Calculated properties

At the PBEsol+DMFT level, ordered MoSi0.5Ge0.5 (Cmmm, #65) shows an electronic heat capacity coefficient of 4.520 mJ/(mol K²).
At the PBEsol+DMFT level, a (110)-oriented ZnCoHfSc surface (P4mm, #99) (film 9.0 angstroms in thickness) shows an electronic heat capacity coefficient of 10.652 mJ/(mol K²).
According to PBEsol+DMFT, a (110)-oriented Al2CuCo surface (Fm-3m, #225) (film 10.2 angstroms in thickness) has an electronic heat capacity coefficient of 9.400 mJ/(mol K²).
According to PBEsol+DMFT, bcc Mo (biaxial ε_∥ = -1.5%, (111) plane) has an electronic heat capacity coefficient of 1.536 mJ/(mol K²). Experiment gives unstrained Mo (Im-3m) a Sommerfeld coefficient of 1.75 mJ/(mol K²) (enriched isotope Mo-100, ac calorimetry).
According to PBEsol+DMFT, Fe2ZnSi (P4/mmm) has an electronic heat capacity coefficient of 27.044 mJ/(mol K²).
According to PBEsol+DMFT, InFe2Y3 (P4/mmm, #123) has an electronic heat capacity coefficient of 62.16 mJ/(mol K²).
At the PBEsol+DMFT level, Mo4WAl (C2/m) shows an electronic heat capacity coefficient of 8.292 mJ/(mol K²).
At the PBEsol+DMFT level, ordered Ta0.5Nb0.5Mo (P4/mmm, #123) shows an electronic heat capacity coefficient of 2.850 mJ/(mol K²).